Computed values

O$_{4}$Sn$_{3}$ (space group C2/m); DFT (r2SCAN); average electron effective mass 0.55 m₀
C$_{2}$CaCdO$_{6}$ (space group R$\bar{3}$); DFT-PBE; average electron effective mass 0.85 m₀
BrKO$_{3}$ (space group R3m), (0001) in-plane biaxial strain of +3.6%; DFT-PBEsol; average electron effective mass 0.70 m₀
B$_{2}$PSb (space group R3m), +3% uniaxial deformation along [0001], cell otherwise fixed; PBE+D3 (remark: doubtful: the gap is so narrow that the bands may be inverted); average electron effective mass 0.33 m₀
Ag$_{3}$Nb$_{2}$RhS$_{6}$ (space group R$\bar{3}$m); DFT (r2SCAN); average electron effective mass 0.51 m₀
sellaite (F$_{2}$Mg), +2% uniaxial deformation along [001], cell otherwise fixed; LAK; average electron effective mass 0.52 m₀
zinc-blende SeZn (space group F$\bar{4}$3m), at a pressure of 0.5 GPa; AM05; average electron effective mass 0.10 m₀; vs experiment: SeZn (cubic, F-43m) at ambient pressure: electron mass 0.16 m_e
3C-GaP, at a pressure of 1 GPa; PW91; average electron effective mass 0.31 m₀; vs experiment: GaP (F-43m): electron mass 0.25 m_e (n-type, cyclotron mass, B along [100], pulsed-field cyclotron resonance)
ITe$_{4}$V (space group P$\bar{1}$); r²SCAN+D4; average electron effective mass 1.05 m₀
O$_{8}$Si$_{3}$Sn (space group C2/m), at a pressure of 6 GPa; DFT-PBEsol; average electron effective mass 0.39 m₀
Ag$_{4}$SSe (space group P2$_{1}$/m); DFT (r2SCAN); average electron effective mass 0.41 m₀
rock-salt CaS, +2% uniaxial deformation along [001], cell otherwise fixed; WC (remark: doubtful); average electron effective mass 0.41 m₀
Al$_{3}$InP$_{4}$ (space group P$\bar{4}$m2); r²SCAN+D3(BJ) (remark: doubtful); average electron effective mass 0.33 m₀
FISr (space group P4/nmm); rev-vdW-DF2; average electron effective mass 0.30 m₀
zinc-blende BP, at a pressure of 6 GPa; TPSS; average electron effective mass 0.31 m₀; vs experiment: BP (zincblende, F-43m) at ambient pressure: electron mass 0.67 m_e (300 K)
M'-O$_{4}$TaY (space group P2/c); AM05; average electron effective mass 1.63 m₀
Be$_{2}$CaP$_{2}$ (space group P$\bar{3}$m1); r²SCAN+D3(BJ); average electron effective mass 0.42 m₀
CaO$_{6}$SrTi$_{2}$ (space group P4/mmm); PW91; average electron effective mass 0.52 m₀
CuPt-ordered AlAs$_{2}$Ga; PBE+D3(BJ); average electron effective mass 0.06 m₀
Ga$_{2}$SeTe (space group P6$_{3}$mc); GLLB-SC; average electron effective mass 0.14 m₀
InI (space group Cmcm), at 2 GPa; DFT (LDA); average electron effective mass 0.14 m₀
stishovite (SiO2) (space group P42/mnm); SCAN; average electron effective mass 0.44 m₀; vs experiment: SiO2 (amorphous): electron mass 0.5 m_e (film, tunnelling effective mass, thermally grown thin oxide, Fowler-Nordheim tunnelling)
rhombohedral BaO$_{3}$Ti; DFT (r2SCAN); average electron effective mass 0.95 m₀; vs experiment: BaO3Ti (phase not stated): electron mass 10 m_e (smallest effective mass, slightly oxygen-deficient)
BeTe (space group F$\bar{4}$3m); DFT-PBEsol; average electron effective mass 0.34 m₀
rutile O$_{2}$Sn, at a pressure of 1.5 GPa; vdW-DF-cx; average electron effective mass 0.13 m₀; vs experiment: O2Sn (P42/mnm) at ambient pressure: electron mass 0.3 m_e (density-of-states)
wurtzite GeSi, (0001) in-plane biaxial strain of -1.6%; DFT-PBEsol (remark: doubtful: the gap is so narrow that the bands may be inverted); average electron effective mass 0.25 m₀
MgCdS2 (space group R-3m); DFT (r2SCAN); average electron effective mass 0.31 m₀
Cs$_{2}$I$_{6}$ScTl (space group Fm$\bar{3}$m); DFT (r2SCAN); average electron effective mass 5.23 m₀
zinc-blende BeS (space group F$\bar{4}$3m), at a pressure of 6 GPa; DFT-PBEsol; average electron effective mass 0.35 m₀
NaNCO (space group R3m); DFT-PBE; average electron effective mass 0.66 m₀
Hg$_{2}$O$_{4}$S (space group Pmma); r²SCAN+D4; average electron effective mass 0.35 m₀
O$_{6}$SbSr$_{2}$Tl (space group R3); DFT (r2SCAN); average electron effective mass 0.43 m₀